DFT results

crystal, symmetry, system, observed, method, "calculated direct gap E_g,dir [eV]"
stannite Cu2HgSnSe4, -, "+2.4% biaxial strain in the (001) plane, other dimensions held", "unstrained Cu2HgSnSe4 (stannite, I-42m): band gap = 0.17 eV (300 K, direct)", hybrid DFT (HSE06), 0.201
CsLiHfBr4Cl2, C2, -, -, HSE03, 4.482
Ba2SrMgS4, P2/m, -, -, GW (G₀W₀@r2SCAN), 3.647
LuCN2F, Cmcm, -, -, mBJ, 4.402